We ran r2SCAN with HSE06 band edges on crystalline Ru on amorphous HfSiO4 with 2 O/nm² between them (remark: a learned potential made the glass; doubtful) and found that its hole barrier is 3.523 eV.
When YBiCr2O8 [F222] is calculated with r2SCAN+U, the sizes of spin moments (with spin-orbit coupling, Cr) is 0.82 μB and the net spin moment (with spin-orbit coupling) is 1.99 μB per formula unit.
We ran DFT-PBEsol on monoclinic ScInTe2 [C2/m] and found that its volume is 29.0 Å³/atom.
We ran DFT (r2SCAN) on YNiAl [Pbcm] and found that its width of hyperbolic range is 0.00 eV and its mean interband ε2 from 800 to 2500 nm is 40.